[Boltzmann equation in PBEsol] ordered CdSe0.8S0.2 in I-4, tetragonal, temperature: 300: average lattice thermal conductivity at 300 K from the Boltzmann transport equation (PBEsol) = 7.34 W m-1 K-1, lowest directional κL at 300 K from the PBEsol phonon Boltzmann transport equation = 6.87 W m-1 K-1, ratio of κph in the most conductive direction to that in the least conductive (300 K, Boltzmann equation, PBEsol) = 1.10, mean frequency-normalised phonon broadening at 300 K from Boltzmann transport with the PBEsol functional = 2.52 %, fraction of lattice thermal conductivity due to wave-like tunneling at 300 K from the Boltzmann transport equation with PBEsol = 1.71 %
[r2SCAN meta-GGA] Sc4MgAu5 in P4/mmm: N(EF) = 0.56 per eV per atom
[r2SCAN meta-GGA] MgZr4Pd5 in P4/mmm: Im ε_inter at ħω = 0.5 eV = 97, Im ε_inter at ħω = 0.75 eV = 41, Im ε_inter at ħω = 1 eV = 27, Im ε_inter at ħω = 1.25 eV = 22, Im ε_inter at ħω = 1.5 eV = 15, Im ε_inter at ħω = 2 eV = 7.8
[r²SCAN+rVV10] CsCaVS4 in P2_1/m, monoclinic: electron density-of-states effective mass = 2.6 mₑ, effective density of states in the conduction band at 300 K = 1e+20 per cm³, energy separation to the next conduction band = 0.25 eV, mh* = 1.3 mₑ, hole DOS effective mass = 3.1 mₑ, NV (300 K) = 1.4e+20 per cm³
[r²SCAN+U] Sr3Ti2VO8 in P-3m1, trigonal: hull distance = 92 meV per atom, D_calc = 4.50 g/cm^3
[r2SCAN meta-GGA] B2 RuAl in Pm-3m, cubic, bismuth dissolved at low concentration (remark: it replaces Al; with a chemical potential of -1.42 eV for the replaced atom): heat of solution ΔH_sol from the pure element = 1.61 eV
[r2SCAN meta-GGA] Li6AsS5I in Cc: I quadrupolar coupling constant CQ (absolute value) = 38.1 MHz, I NQR frequency ν_NQR (highest line) = 10.4 MHz
[r²SCAN+rVV10] KCeTe2 in R-3m, rhombohedral: C11 = 56.8 GPa, C12 = 15.8 GPa, C13 = 19.0 GPa, C33 = 40.7 GPa, C44 = 20.4 GPa, C14 = 8.7 GPa